Simulation summary

DFT (r2SCAN) run on CuFeCoSnGe in Pmma (remark: doubtful) finished: unit cell volume = 142.9 Å³, number of formula units Z = 2
hybrid DFT (HSE06) run on Ca2Hf3O8 in P-1 finished: unit cell volume = 345.8 Å³, number of atoms in the cell = 26, volume per atom = 13.30 Å³